Calculated properties

Calculations on a tetragonal zinc silicon arsenide (110)/tetragonal AlGaAs2 (100) [zincblende (110)] junction with r2SCAN+rVV10 (remark: not checked against measurements) yield a VBO (ZnSiAs2 relative to AlGaAs2) of 0.16 eV and a CBO (ZnSiAs2 relative to AlGaAs2) of 0.12 eV.
With r²SCAN, we obtain for Al5S21Y9 (R3) a mean Y Bader volume of 14.6 Å3, a mean Al Bader volume of 4.8 Å3 and a mean S Bader volume of 27.7 Å3.
Calculations on Zn5Se2Te3 (I-4m2) with HSE06 (remark: without LO-TO splitting) yield a highest optical phonon frequency at Γ of 216 cm^-1.
Calculations on AgCu2F6 (P21/c) with r²SCAN yield a C11 of 85.7 GPa, a C12 of 64.6 GPa, a C13 of 60.1 GPa, a C22 of 87.7 GPa, a C23 of 56.8 GPa and a C33 of 84.3 GPa.
With r2SCAN+rVV10, we obtain for HfMnNa2Te4 (P2/m) an effective mass of electrons along the crystallographic b axis of 0.16 m_0, an electron effective mass along [101] of 0.86 m_0 and an electron effective mass at 3° from [10−1] of 34 m_0.
With r2SCAN+rVV10, we obtain for AcNaSe4Si (P21/m) an actinium 6d occupation number per atom of 1.8, an actinium 5f occupation number per atom of 0.4, a centroid of the occupied Ac 5f PDOS (E_VBM = 0) of -1.90 eV, a silicon 3p occupation number per atom of 2.3, a selenium 4p occupation number per atom of 4.6 and a centroid of the occupied Se 4p PDOS (E_VBM = 0) of -1.91 eV.
Calculations on AsLa6P2Te3 (C2/m) with r2SCAN+rVV10 yield an intraband plasma frequency of 2.97 eV, an rms electron group velocity at E_F of 4.89 ×10⁵ m/s, a ρλ of 28.8 ×10⁻¹⁶ Ω m², a minimum unscreened plasma frequency of 2.47 eV, a Drude plasma energy (maximum over directions) of 3.32 eV and a ρλ along the most favorable axis of 23.6 ×10⁻¹⁶ Ω m².
With r²SCAN, we obtain for Sc2Si (P-62m) a calculated E_g of 0.0 eV.
With r²SCAN, we obtain for Ge2Hf6Pd (P-62m) an unscreened intraband plasma energy of 3.44 eV, a lowest unscreened intraband plasma energy over electric-field directions of 2.06 eV, an energy of the lowest plasmon mode of 16.58 eV, a −ε′/ε″ (633 nm) of 0.05, a percentage of solar radiation absorbed by an opaque slab of 44 % and a visible light transmission (VLT) through a 10 nm film of 23 %.
With r²SCAN, we obtain for Ir2LaSn4 (Pnma) an intraband plasma frequency of 2.84 eV, an rms electron group velocity at E_F of 5.13 ×10⁵ m/s, a ρλ of 33.5 ×10⁻¹⁶ Ω m², a minimum unscreened plasma frequency of 1.34 eV, a Drude plasma energy (maximum over directions) of 4.19 eV and a ρλ along the most favorable axis of 16.2 ×10⁻¹⁶ Ω m².
Calculations on amorphous Ge44Si23Te20Se13 with r2SCAN+rVV10 (remark: a learned potential made the glass) yield an isochoric specific heat capacity from harmonic phonons at 500 K of 0.326 J g⁻¹ K⁻¹ and an isochoric specific heat capacity from harmonic phonons at 600 K of 0.329 J g⁻¹ K⁻¹.
Calculations on KAlH4 (I41/a) with r²SCAN yield an n-type DOS effective mass of 0.89 m_0, a 300 K effective density of conduction-band states N_C of 2.1e+19 per cm³, a ΔE to next CB of 0.67 eV, an effective mass of holes of 2.0 m_0, a hole DOS mass m_dh of 5.0 m_0 and a N_V (300 K) of 2.8e+20 per cm³.